{"formula": "Hf2TaC3", "sg": "P-3m1", "xc": "PET-OMAD-S (machine-learned potential)", "remark": "without LO-TO splitting", "top zone-centre optical mode [cm^-1]": 657}
{"formula": "Na3Cu3P2", "sg": "P-3m1", "xc": "r²SCAN+rVV10", "remark": "without LO-TO splitting", "top zone-centre optical mode [cm^-1]": 402}
{"formula": "rock-salt lead monoselenide", "xc": "GGA-PBEsol", "remark": "without LO-TO splitting", "top zone-centre optical mode [cm^-1]": 49, "measured": "zone-centre TO phonon 44 cm⁻¹ (300 K)"}
{"formula": "Mo2AsSb", "sg": "P-6m2", "xc": "PET-OMAD-S (machine-learned potential)", "remark": "without LO-TO splitting", "top zone-centre optical mode [cm^-1]": 284}
{"formula": "rock-salt SnTe", "sg": "Fm-3m", "case": "at 1.5 GPa", "xc": "GGA-PBEsol", "remark": "without LO-TO splitting", "top zone-centre optical mode [cm^-1]": 47, "measured": "SnTe (rock salt, Fm-3m) at ambient pressure: zone-centre TO phonon 3.2 meV (4 K)"}
{"formula": "Mg2SrN2", "sg": "P-3m1", "case": "ε_[11-20] = -0.8%, uniaxial", "xc": "GGA-PBEsol", "remark": "without LO-TO splitting", "top zone-centre optical mode [cm^-1]": 488}
{"formula": "pyrite-type osmium(IV) sulfide", "xc": "PET-OMAD-S (machine-learned potential)", "remark": "without LO-TO splitting", "top zone-centre optical mode [cm^-1]": 451}
{"formula": "TaIrCu2", "sg": "P4/mmm", "xc": "GGA-PBEsol", "remark": "without LO-TO splitting", "top zone-centre optical mode [cm^-1]": 216}
{"formula": "ZrHfN2", "sg": "P4/mmm", "xc": "GGA-PBE", "remark": "without LO-TO splitting", "top zone-centre optical mode [cm^-1]": 503}
{"formula": "cubic strontium difluoride", "case": "(001) biaxial strain, ε = -0.8%", "xc": "DFT-LDA", "remark": "without LO-TO splitting", "top zone-centre optical mode [cm^-1]": 311, "measured": "unstrained SrF2 (fluorite, Fm-3m): highest zone-centre phonon 383 cm⁻¹ (300 K)"}
{"formula": "PtRb2Se2", "sg": "Immm", "xc": "GGA-PBEsol", "remark": "without LO-TO splitting", "top zone-centre optical mode [cm^-1]": 219}
{"formula": "sulvanite Cu3NbSe4", "sg": "P-43m", "xc": "GGA-PBEsol", "remark": "without LO-TO splitting", "top zone-centre optical mode [cm^-1]": 316}
{"formula": "BeBiF5", "sg": "P1", "xc": "r²SCAN+rVV10", "remark": "without LO-TO splitting", "top zone-centre optical mode [cm^-1]": 834}
{"formula": "hexagonal hafnium diboride", "case": "at 5 GPa", "xc": "GGA-PBEsol", "remark": "without LO-TO splitting", "top zone-centre optical mode [cm^-1]": 841}
{"formula": "sodium lithium sulfate (NaLiSO4)", "sg": "I-4", "xc": "r2SCAN meta-GGA", "remark": "without LO-TO splitting", "top zone-centre optical mode [cm^-1]": 1104}
{"formula": "PbTiB2O6", "sg": "R-3", "xc": "HSE06 hybrid DFT", "remark": "without LO-TO splitting", "top zone-centre optical mode [cm^-1]": 1244}